Calculated properties

| formula | space group | case | method | remark | result |
|---|---|---|---|---|---|
| Ta4NbW4 | I4/mmm | - | DFT (r2SCAN) | - | interband ε2 (3 eV) 19; interband ε2 (5 eV) 18 |
| GaNbO4 | I-4 | +1% uniaxial strain along [110] | G0W0+BSE | - | binding energy of the lowest direct exciton 2.542 eV; energy of the lowest bright exciton 5.254 eV; refractive index at 589 nm with excitons 1.635 |
| HfNiAl₄ | #63 | - | DFT (r2SCAN) | - | formation energy -0.45 eV/atom |
| PbTi₂O₆ | #12 | - | hybrid DFT (HSE06) | - | static dielectric constant 32.3 |
| GdPtSn | Pnma | - | DFT (r2SCAN) | - | states at Fermi level with spin-orbit coupling 0.45 per eV per atom |
| amorphous Hf₁₈.₃Zr₉.₂Y₃.₄Si₃.₁O₆₆.₁ | - | - | r²SCAN+rVV10 | a learned potential made the glass | mean Born charge (Hf) 4.95 e; mean Born charge (O) -2.43 e; mean Born charge (Si) 3.53 e; mean Born charge (Y) 3.99 e; mean Born charge (Zr) 5.04 e |
| CsMnPO₃F₃ | #4 | - | hybrid DFT (HSE06) | - | calculated band gap 3.87 eV |
| amorphous Si₂₁.₅B₁₆.₃O₅₁.₆N₁₀.₆ | - | - | r²SCAN+rVV10 | a learned potential made the glass | longitudinal speed of sound 6.11 km/s; transverse speed of sound 3.49 km/s |